Computed values

monoclinic ZrHf2S2Te3Se (Cm) by rVV10 -> calculated energy band gap 0.00 eV
orthorhombic ZrGeTe4 (Cmc2_1) by r²SCAN with spin–orbit coupling (remark: The undoped crystal's own electrons and holes change the coefficient by 10 μV/K or more up to 10¹⁹ per cm³ at 600 K and up to 10¹⁹ at 900 K, and the second set's often at heavier doping and lower temperature too. Those values, of which some even have their sign reversed, hang on the gap, and on giving electrons and holes the same relaxation time. r2SCAN usually makes a gap too narrow. HSE06 gives these bands a gap of 0.62 eV) -> intrinsic electrical conductivity in the c direction divided by the relaxation time at 300 K 0.0010 ×10¹⁸ per Ω m s, intrinsic electrical conductivity in the c direction divided by the relaxation time at 600 K 0.10 ×10¹⁸ per Ω m s, intrinsic electrical conductivity in the c direction divided by the relaxation time at 900 K 0.57 ×10¹⁸ per Ω m s
rhombohedral Ru3YTe3O18 (R32) by r2SCAN -> K0 83 GPa
(010) orthorhombic AlNi2Tb2 surface (Cmmm), spin-unpolarized by r2SCAN -> surface energy per unit area 1.41 J m⁻²
Heusler InCu2Ho by r2SCAN -> 5d-projected electron count per Ho site in the occupied bands 2.6, normalized first moment of the occupied Ho 5d projected density of states about EF -2.39 eV, 3d-projected electron count per Cu site in the occupied bands 9.7, normalized first moment of the occupied Cu 3d projected density of states about EF -3.08 eV, 5s-projected electron count per In site in the occupied bands 1.1, normalized first moment of the occupied In 5s projected density of states about EF -6.18 eV
Gd3CuO6 (Amm2) by r²SCAN+U, with HSE06's ε∞ -> static dielectric constant 14.6
Ti6Ni5Rh (C2/m) by r2SCAN -> g(EF) 0.96 per eV per atom
cubic PtTi3 (Pm-3n), (111) biaxial strain, ε = -2% by LDA -> density of electronic states g(E) within roughly 0.2 eV on either side of the Fermi level 1.134 states/eV per atom, strain energy 10.18 meV per atom, mean biaxial stress (tension positive) -5.662 GPa
rhombohedral RhLaCa3O6 (R-3c), at a temperature of 300 K by r2SCAN -> cubic anharmonic force as a percentage of the harmonic force at classical thermal displacements 15, four-phonon scattering as a percentage of all scattering of heat-carrying phonons 13, off-diagonal contribution to lattice thermal conductivity in percent 30
amorphous Si89Ca11 oxynitride with 27% N by r²SCAN+rVV10 (remark: a learned potential made the glass) -> k_min(300 K) in the Cahill-Pohl model 1.2 W/mK, high-temperature limit of the Cahill-Pohl minimum thermal conductivity 1.5 W/mK, vL 6.85 km s⁻¹, S-wave velocity 4.04 km s⁻¹
trigonal W3NbS2Se6 (P3m1) by r²SCAN+D3(BJ)+SOC -> density of electronic states g(E) within roughly 0.4 eV on either side of the Fermi level 0.212 states/eV per atom
tetragonal Cu2ZrGe2 (I4/mmm) by r2SCAN -> Zr-site Vzz 2.53 ×10²¹ V/m², EFG asymmetry parameter η at the Zr site 0.00, magnitude of the Zr quadrupole coupling constant 10.8 MHz, max. NQR freq. (Zr) 3.23 MHz, Cu-site Vzz 0.40 ×10²¹ V/m², EFG asymmetry parameter η at the Cu site 0.00
As2Se2S (R3m) by HSE06 with spin–orbit coupling -> undoped thermopower at 600 K with ∇T along a -379 uV/K, undoped thermopower at 900 K with ∇T along a -251 uV/K, undoped c-axis Seebeck coefficient at 600 K 538 uV/K, undoped c-axis Seebeck coefficient at 900 K 269 uV/K
monoclinic ordered FrTlI1.5Br0.5 (Pm), -2% axial strain in the [001] direction by HSE06 -> calculated energy band gap 3.71 eV
C11H9BrCl2O2 (P-1) by r²SCAN+rVV10 -> electron effective mass for density of states calculations 7.2 m_0, conduction band effective density of states Nc at 300 K 4.9e+20 cm⁻³, gap to the next-higher conduction band 0.05 eV, effective mass of a hole (m*h) 8.1 m_0, mh* (DOS) 9.3 m_0, valence band effective density of states Nv at 300 K 7.1e+20 cm⁻³
monoclinic gallium oxide, germanium-iron pair (Ge_Ga–Fe_Ga) by r2SCAN -> charge-state transition level (2+/+) referenced to the VBM 0.21 eV, charge-state transition level (+/0) referenced to the VBM 2.77 eV
rhombohedral Ba7PdB6O18 (R-3) by r2SCAN -> minimum B–O interatomic distance 1.36 Å, minimum Pd–O interatomic distance 2.05 Å, minimum Ba–O interatomic distance 2.64 Å
tetragonal ordered HgSn0.5Si0.5As2 (I-42m) by MVS -> calculated Eg (direct) 0.160 eV
tetragonal ordered CaMgSn0.75Ge0.25 (I4mm) by PBEsol -> K0 43 GPa
hexagonal tungsten disilicide, silicon vacancy (V_Si) diffusion, path: the easiest by HSE06 on a learned potential's paths -> migration barrier 0.48 eV
Zn2TiO4 (Imma) by r²SCAN with spin–orbit coupling -> intrinsic Seebeck coefficient at 900 K -182 uV/K
Cd3Mg4S6Se (R3m) by PBEsol -> hole effective mass (harmonic mean over directions) 0.494 m_0, G_VRH 17.27 GPa, Young's modulus (Voigt–Reuss–Hill average) 47.08 GPa, elastic stiffness coefficient c11 87.07 GPa, elastic stiffness coefficient c12 46.03 GPa
triclinic VFe2S4 (P-1) by r2SCAN -> average Fe Bader charge 1.20 e, average V Bader charge 1.48 e, average S Bader charge -0.97 e
LaAg2O4 (C2/c), at 600 K by r2SCAN -> median mean free path of heat-carrying phonons 29 nm, thermal-conductivity-weighted median phonon group velocity 2.4 km s⁻¹, τ_median of heat-conducting phonons 10 ps
orthorhombic VCoO4 (Cmcm) by r²SCAN+U -> Co-site Vzz -1.22 ×10²¹ V/m², EFG asymmetry parameter η at the Co site 0.69, magnitude of the Co quadrupole coupling constant 12.4 MHz, max. NQR freq. (Co) 2.53 MHz, V-site Vzz 3.41 ×10²¹ V/m², EFG asymmetry parameter η at the V site 0.32
triclinic K23InC12N24 (P1) by B3LYP -> calculated energy band gap 4.29 eV
8H-silicon carbide (P6_3mc) by r2SCAN (remark: One structure of this formula that might lie lower, SiC (a second form in space group R3m, with 98 atoms in its primitive cell), went uncalculated, so the energy above the hull may be too low) -> energy above the convex hull 0.0 meV per atom
tetragonal NiMnLaSi2 (I-4m2) by r2SCAN -> bulk resistivity times mean free path along the axis where the product is largest 23.9 ×10⁻¹⁶ Ω m², transport spin polarization Pt 82 %
BaTe2O6 (Cmcm), gap: G0W0 by the Bethe-Salpeter equation (on r²SCAN's bands) -> lowest singlet exciton binding energy from the Bethe–Salpeter equation 0.512 eV, E(first bright exciton) − E(S1) 6 meV, E(first non-dark singlet) − E(S1) 6 meV, first bright exciton's total oscillator strength 0.72 per nm³, oscillator strength f of the lowest-energy bright exciton, maximized over light polarization 2.1 per nm³, singlet–triplet exchange splitting of the lowest exciton 121.0 meV
rhombohedral NbHSeS (R3m) by r²SCAN+rVV10 -> average volume per atom 16.1 Å^3/atom
orthorhombic zinc hydroxyfluoride (Pnma) by r2SCAN -> max. phonon frequency 3719 1/cm, highest LO phonon frequency at Γ 3719 1/cm, ⟨ωph⟩ 639 1/cm, Debye temp. (from avg. phonon frequency) 1226 K, largest phonon band gap 2751 1/cm, zero-point energy correction 118.8 meV per atom
monoclinic BaSn2O4H2 (P2_1/m), chlorine at the oxygen position, Wyckoff position 2e at (0.53, 0.25, 0.36) by DD-RSH-CAM -> charge-state transition level (+/-) referenced to the VBM 2.55 eV, charge-state transition level (+/-) under the CBM 0.78 eV